First-principles data

PBEsol run on LaPdCuGa2 (space group P4/nmm) finished: volume of the conventional unit cell (10 atoms) = 185.8 Å³
r2SCAN run on SiO2 (silicon(IV) oxide) (space group Cc) finished: cell volume V (24 atoms) = 359.8 Å³
PET-MAD-S 1.6+D3(BJ) (machine-learned potential) run on 3R-molybdenum(IV) selenide finished: unit cell volume (hexagonal axes) = 185.2 Å³, number of atoms in the cell = 9
HSE06+D3 run on RbCOF3 (rubidium trifluoromethanolate) (space group P21/c) finished: cell volume = 371.3 Å³, number of formula units Z = 4
r2SCAN+D3(BJ) run on Ba3Si5 (space group P-62m) finished: unit cell volume = 226.7 Å³, number of formula units Z = 1, volume per atom = 28.33 Å³
r2SCAN run on Ti5NbC6 (space group C2/m) finished: unit cell volume (Z = 2) = 247.9 Å³
HSE06 run on Rb3LuF6 (space group C2/m) finished: unit cell volume = 423.4 Å³, number of formula units Z = 2
PBE+D3(BJ) run on Al5As2Sb3 (space group I-4m2) finished: unit cell volume = 531.7 Å³, number of atoms in the cell = 20, volume per atom = 26.59 Å³
PBE run on LiTa2WB6 (space group Amm2) finished: volume of the unit cell (Z = 2) = 192.4 Å³
PET-OMat-S (machine-learned potential) run on ScPd7As2 (space group I4/mmm) finished: cell volume = 334.6 Å³, number of formula units Z = 2
r2SCAN run on Sr8PtAu2 (space group C2/m) finished: unit cell volume (22 atoms) = 923.3 Å³
r2SCAN+U run on BiCr2O6 (space group P-31m) finished: unit-cell volume (Z = 1) = 103.8 Å³